DFT results

## SrMgP₃O₂N₅ [#14], (102̄) surface plane, PN-terminated, with O beneath, from the bulk band edges
HSE06 results
VBM depth below vacuum: 6.25 eV

## Ba2In2Sn3 [C2/m]
r2SCAN results
DOS at EF: 0.39 per eV per atom

## RbBa₃Te₃Br [#123], neutral missing Br atom
r2SCAN+rVV10 results
change in net magnetic moment per vacancy: 0.99 μ_B

## SrMg₅Si₂ [#71]
r2SCAN results
net magnetization: 0.00 μ_B/atom

## Al3CrO6 [Pc]
r2SCAN+U results
calculated band gap Eg: 3.72 eV

## C₈H₁₀FN₃O₅ [#4]
r2SCAN+rVV10 results
C46: -3.4 GPa

## C₆H₈O₆U [#2]
r2SCAN+rVV10 results
EFG Vzz (U): 102 ×10²¹ V/m²
uranium electric field gradient (EFG) asymmetry parameter: 0.04

## SrAgCdF₆ [#5]
r2SCAN results
hull distance: 98 meV/atom
atomization energy per atom: 3.82 eV per atom
theoretical density: 4.68 g/cm3